- orthorhombic Fe14SiW [Cmmm]: DFT (r2SCAN) energy of formation -0.01 eV per atom
- YMnInTe3 [P21/m]: r2SCAN+rVV10 energy of formation -0.93 eV per atom
- RhCu4Al5 [C2/m]: DFT-PBEsol energy of formation -0.37 eV per atom
- orthorhombic CuPd5Zn2 [Pbam]: DFT (r2SCAN) energy of formation -0.36 eV per atom
- rhombohedral As4Ga4HgTe [R3m]: vdW-DF-cx (remark: doubtful: it includes the strain energy of another functional's geometry) energy of formation -0.20 eV per atom
- AgCoS2 [C2/m]: RPA@r2SCAN energy of formation -0.42 eV per atom
- YBiO [P4/nmm]: r2SCAN+rVV10 energy of formation -2.38 eV per atom
- CoNi7 [Fm-3m]: PET-OMat-S (machine-learned potential) energy of formation 0.01 eV per atom
- orthorhombic BaF4Fe [Cmc21]: DFT (LDA) energy of formation -3.01 eV per atom
- tetragonal As4CdGa2Si [I-4]: r2SCAN+rVV10 energy of formation -0.28 eV per atom
- trigonal BiTl [P-3m1]: r2SCAN+rVV10 energy of formation 0.07 eV per atom
- Sr4MgZn3 [P4/mmm]: DFT (r2SCAN) energy of formation -0.11 eV per atom